DFT results

SrPdAg (P-6m2) / PBEsol / unit cell volume (3 atoms): 71.89 Å³ / volume per atom: 23.96 Å³